DFT results

- amorphous Sb-Se-As (39 at.% Se and 19 at.% As, balance Sb): r2SCAN+rVV10 (remark: a learned potential made the glass; this method failed its lab check; its conductivities tend to be low) harmonic (Allen-Feldman) thermal conductivity at 100 K 0.153 W/(m·K), harmonic (Allen-Feldman) thermal conductivity at 150 K 0.163 W/(m·K), harmonic (Allen-Feldman) thermal conductivity at 200 K 0.166 W/(m·K), harmonic (Allen-Feldman) thermal conductivity at 250 K 0.168 W/(m·K), harmonic (Allen-Feldman) thermal conductivity at 400 K 0.170 W/(m·K), harmonic (Allen-Feldman) thermal conductivity at 500 K 0.171 W/(m·K)